First-principles data

- L12 AuCu3 in Pm-3m, No. 221: PBEsol conventional cell volume (Z = 1) 51.27 Å³
- Ac2HPO2 in Imm2: r2SCAN+D4 conventional cell volume 227.9 Å³, number of formula units Z 2
- aluminium orthovanadate (AlVO4) in Cmcm, No. 63: PBEsol conventional cell volume 259.2 Å³, number of atoms in the cell 24
- Sc2GaAlN4 in Imm2, No. 44: PET-OMat-S (machine-learned potential) conventional cell volume 335.6 Å³, number of formula units Z 4, volume per atom 10.49 Å³
- Mn2OSe in P-4m2, No. 115: HSE06 conventional cell volume 71.00 Å³, number of atoms in the cell 4
- CaCd2ZnSe4 in R3m, No. 160: r2SCAN conventional cell volume (hexagonal axes) 689.2 Å³, number of atoms in the cell 24
- HfTa2VC3 in R3m, No. 160: PBEsol conventional cell volume (hexagonal axes) 250.2 Å³, number of formula units Z 3
- PbCdF4 in P4/mmm, No. 123: SevenNet-0 (machine-learned potential) conventional cell volume (Z = 1) 93.73 Å³
- Rh2MnIn in P4/mmm: vdW-DF2 conventional cell volume (4 atoms) 67.26 Å³
- ordered Ge2.5Si0.5C in R3m, No. 160: r2SCAN conventional cell volume (hexagonal axes, 24 atoms) 403.1 Å³, volume per atom 16.80 Å³
- manganese monotelluride (MnTe) in P63/mmc, No. 194: PBEsol conventional cell volume (Z = 4) 177.0 Å³
- rock-salt TiB in Fm-3m: LDA conventional cell volume (Z = 4) 88.51 Å³
- BaAu2(AsO4)2 in P-1: r2SCAN conventional cell volume 209.6 Å³, number of formula units Z 1
- CdHgZnTe3 in Pmm2: PET-OMat-S (machine-learned potential) conventional cell volume (12 atoms) 409.3 Å³
- AgHgAl2O4 in P-6m2, No. 187: N12 conventional cell volume (8 atoms) 91.44 Å³
- cubic strontium difluoride in Fm-3m, No. 225: r2SCAN conventional cell volume (12 atoms) 194.2 Å³